Simulation summary

r2SCAN with HSE06 band edges predicts that a Li_{Ca} center in monoclinic Ca6 K2 O15 Si4 (P2/c) (site multiplicity 2, Wyckoff letter e, coordinates 0 0.7 0.25) (remark: further charges may be stable) has an acceptor level (0/−) above E_v of 1.47 eV and an acceptor level (0/−) below E_c of 5.19 eV. r2SCAN+rVV10 predicts that monoclinic Au2 Pd7 Y3 (P2/m) has a ΔH_f of -0.91 eV atom⁻¹. BEEF-vdW predicts that cubic Al20 La1 V2 (Fd-3m) has a magnetic moment per atom of 0.00 μB per atom. r2SCAN+rVV10 gives triclinic Cu1 P15 (P-1) an elastic tensor component C11 of 59.0 GPa, an elastic tensor component C12 of 33.3 GPa, an elastic tensor component C13 of 7.0 GPa, an elastic tensor component C22 of 147 GPa, an elastic tensor component C23 of 16.6 GPa and an elastic tensor component C33 of 42.1 GPa. DFT (r2SCAN) gives Y2Co2Sn2C (C2/m) an elastic tensor component C44 of 33.8 GPa, an elastic tensor component C55 of 55.5 GPa, an elastic tensor component C66 of 37.1 GPa, an elastic tensor component C15 of 17.2 GPa, an elastic tensor component C25 of 17.1 GPa and an elastic tensor component C35 of -11.4 GPa. r2SCAN+rVV10 gives triclinic C1 N2 Tl2 (P-1) a ΔH_f of 0.06 eV atom⁻¹. HSE06+D3 gives tetragonal Cu1 Ga1 Ge2 P4 (I-42m) a calculated min. direct gap of 1.06 eV, a calculated E_g^SOC of 0.82 eV, a density of 4.45 g/cm3 and an energy relative to the most stable decomposition products of 18 meV atom⁻¹. r2SCAN+rVV10 predicts that rhombohedral Ga1 Hg1 Sb1 Te1 (R3m) has a shear modulus G of 22.5 GPa, a Young's modulus of 58.4 GPa, a negative ratio of transverse to axial strain of 0.30, a density of 6.88 g/cm3, a K of 48.3 GPa and a universal anisotropy index A^U of 0.70.